{"formula": "CaCo2F6", "sg": "P-31m", "case": "(10-11) face, top layer F, then F and Co", "xc": "r²SCAN+U", "position of filled surface states above the valence band edge [eV]": 0.19, "tensile surface stress τ averaged over in-plane directions [N/m]": 0.7}
{"formula": "Ta2VB6", "sg": "P6/mmm", "xc": "DFT-r2SCAN", "B–B nearest-neighbor distance [Å]": 1.74, "minimum vanadium–boron bond distance d_min [Å]": 2.39, "minimum tantalum–boron bond distance d_min [Å]": 2.41}